compound & symmetry & system & functional & result \\
\hline
Fe$_{7}$Ga$_{6}$ & #166 & - & r²SCAN & largest atomic magnetic moment 3.02 μB; μ_0M_s 1.17 T; magnitude of the spin polarisation of the Fermi-level density of states 57 %; energy gain of the FM state over the most stable alternative spin configuration 8 meV per magnetic atom \\
Zr (0001)/hexagonal Si$_{3}$N$_{4}$ (10$\bar{1}$0) interface & - & - & r2SCAN+rVV10 & shortest interatomic distance across the interface 2.11 Å; potential step due to the interface dipole -0.55 eV \\
BiMg2O4 & Fd-3m & - & r²SCAN & shear elastic modulus 43.9 GPa; modulus of elasticity 119 GPa; Poisson's coefficient ν 0.35; calculated density 6.19 g/cm^3; bulk modulus −V(∂P/∂V) 134 GPa; A^U 0.63 \\
F$_{6}$SeSr & #166 & - & r²SCAN & mean Bader charge on strontium atoms 1.79 e; mean Bader charge on selenium atoms 2.35 e; mean Bader charge on fluorine atoms -0.69 e \\
InO$_{6}$Sc$_{3}$ & #148 & - & r2SCAN+rVV10 & net spin moment 0.0 μB per atom \\
F$_{7}$KSnZr & #53 & - & r²SCAN & E$_{f}$ -3.4 eV atom⁻¹ \\
Ba$_{2}$BrInO$_{3}$ & #129 & - & HSE06 & electronic contribution to the dielectric constant 3.82; refractive index 1.95; birefringence δ 0.006; below-gap reflectance 0.104; electronic polarizability α$_{e}$ 16.4 Å³ per formula unit \\
La2ScInO6 & P21/c & at 9 GPa & HSE06 & computed bandgap 5.7 eV \\